Compound & Symmetry & System & Functional & Remark & Result \\
\hline
Ba$_{2}$(BO$_{3}$)Br & P-3m1, no. 164 & H interstitial defect (H$_{\mathrm{i}}$) & HSE06 & - & transition level above valence band (+1/-1) 3.18 eV; transition level below conduction band (+1/-1) 1.71 eV \\
LiBeN & P2$_{1}$/c, no. 14 & missing N atom (v$_{\mathrm{N}}$) & HSE06 & - & transition level above valence band (+3/+2) 0.14 eV; transition level below conduction band (+3/+2) 3.75 eV; transition level above valence band (+2/+1) 0.76 eV; transition level below conduction band (+2/+1) 3.14 eV; transition level above valence band (+1/0) 3.15 eV; transition level below conduction band (+1/0) 0.75 eV \\
BaMgTe2O7 & Ama2 & Cl on O's site, site 8c at 0.01 0.34 0.81 & r2SCAN with HSE06 band edges & - & transition level above valence band (+1/-1) 2.68 eV; transition level below conduction band (+1/-1) 1.13 eV \\
NaPrO2 & I41/amd & Mg on Pr's site & r2SCAN with HSE06 band edges & further charges may be stable; 4f levels left out & transition level above valence band (0/-1) 1.18 eV; transition level below conduction band (0/-1) 3.56 eV \\
cubic barium difluoride & Fm-3m, no. 225 & Sc incorporated on the Ba sublattice (Sc$_{\mathrm{Ba}}$) & r2SCAN with HSE06 band edges & further charges may be stable & transition level above valence band (+1/0) 7.73 eV; transition level below conduction band (+1/0) 1.04 eV; transition level above valence band (0/-1) 7.95 eV; transition level below conduction band (0/-1) 0.81 eV \\
Na2BeSiO4 & P21/c & Pm on Na's site, site 4e at 0.0 0.21 0.11 & r2SCAN with HSE06 band edges & further charges may be stable; 4f levels left out & transition level above valence band (+2/+1) 5.36 eV; transition level below conduction band (+2/+1) 1.17 eV; transition level above valence band (+1/0) 6.29 eV; transition level below conduction band (+1/0) 0.23 eV \\
RbTi$_{2}$Br$_{9}$ & P2/c, no. 13 & Se incorporated on the Br sublattice (Se$_{\mathrm{Br}}$), Wyckoff 2f, x = 0.5, y = 0.46, z = 0.25 & HSE06 & - & transition level above valence band (+1/0) 1.13 eV; transition level below conduction band (+1/0) 1.56 eV; transition level above valence band (0/-1) 1.70 eV; transition level below conduction band (0/-1) 0.99 eV \\
cinnabar-type mercuric selenide & - & native Hg interstitial (Hg$_{\mathrm{i}}$) & r2SCAN+rVV10 with HSE06 band edges & further charges may be stable & transition level above valence band (+2/+1) 1.36 eV; transition level below conduction band (+2/+1) 0.06 eV; transition level above valence band (+1/0) 1.37 eV; transition level below conduction band (+1/0) 0.05 eV \\
CaIn2S4 & Cccm & In on S's site, site 8l at 0.21 0.93 0 & HSE06 & further charges may be stable & transition level above valence band (+3/+1) 1.19 eV; transition level below conduction band (+3/+1) 1.92 eV; transition level above valence band (+1/0) 2.23 eV; transition level below conduction band (+1/0) 0.87 eV; transition level above valence band (0/-1) 2.51 eV; transition level below conduction band (0/-1) 0.60 eV \\
amorphous In–Ga–Zn–O (14.3 at.% In, 14.3 at.% Ga, 14.3 at.% Zn and 57.1 at.% O) & - & Cr incorporated on the In site (Cr$_{\mathrm{In}}$), site-averaged & HSE06 & this method failed its lab check; a learned potential made the glass & transition level above valence band (+3/+2) 0.33 eV; transition level below conduction band (+3/+2) 2.37 eV; transition level above valence band (+2/+1) 0.81 eV; transition level below conduction band (+2/+1) 1.89 eV; transition level above valence band (+1/0) 1.80 eV; transition level below conduction band (+1/0) 0.89 eV \\
α-quartz silicon dioxide & P3$_{2}$21, no. 154 & defect pair of Al incorporated on the Si sublattice and a H interstitial defect (Al$_{\mathrm{Si}}$–H$_{\mathrm{i}}$) & HSE06 & - & transition level above valence band (+1/0) 0.18 eV; transition level below conduction band (+1/0) 7.60 eV \\
ZnWN2 & P63/mmc & Ce on Zn's site & r2SCAN with HSE06 band edges & further charges may be stable & transition level above valence band (+2/+1) 0.41 eV; transition level below conduction band (+2/+1) 0.55 eV \\